Calculated properties

* NiPd3 (space group I4/mmm, no. 139): r2SCAN hyperbolic window width 0.00 eV, ⟨ε2^inter⟩ (800–2500 nm) 52
* Y5NiIr4 (space group P4/mmm, no. 123): r2SCAN hyperbolic window width 0.00 eV, ⟨ε2^inter⟩ (800–2500 nm) 45
* CaAu6Zn6 (space group P6/mmm, no. 191): r2SCAN hyperbolic window width 0.00 eV, ⟨ε2^inter⟩ (800–2500 nm) 63
* K3PtP2 (space group C2/c, no. 15): r2SCAN+rVV10 hyperbolic window width 0.76 eV, ⟨ε2^inter⟩ (800–2500 nm) 0.58
* Sc6Rh2Zn (space group Immm, no. 71): r2SCAN hyperbolic window width 0.00 eV, ⟨ε2^inter⟩ (800–2500 nm) 43
* Sr2Rh4Ga3Sn (space group P-4m2, no. 115): r2SCAN hyperbolic window width 0.00 eV, ⟨ε2^inter⟩ (800–2500 nm) 39
* Zr2Cu3Zn4 (space group Fmmm, no. 69): r2SCAN hyperbolic window width 0.00 eV, ⟨ε2^inter⟩ (800–2500 nm) 49
* Nb14RuIr (space group Cmmm): r2SCAN hyperbolic window width 0.00 eV, ⟨ε2^inter⟩ (800–2500 nm) 52